Q: What does r2SCAN give for Hf₂TaIn [P4/mmm, no. 123]?
A: The reflectivity (450 nm) is 47 %, the reflectivity (550 nm) is 45 %, the reflectivity (633 nm) is 46 % and the reflectivity (650 nm) is 47 %.

Q: What does r2SCAN give for Y₃NbRu₄ [P4/mmm, no. 123]?
A: The reflectivity (450 nm) is 46 %, the reflectivity (550 nm) is 50 %, the reflectivity (633 nm) is 53 % and the reflectivity (650 nm) is 53 %.

Q: What does r2SCAN give for Au₃GeSb [C2/m, no. 12]?
A: The reflectivity (450 nm) is 62 %, the reflectivity (550 nm) is 65 %, the reflectivity (633 nm) is 66 % and the reflectivity (650 nm) is 66 %.

Q: What does r2SCAN give for Ca₃Ni₂Ge₃ [Cmcm, no. 63]?
A: The reflectivity (450 nm) is 43 %, the reflectivity (550 nm) is 46 %, the reflectivity (633 nm) is 52 % and the reflectivity (650 nm) is 52 %.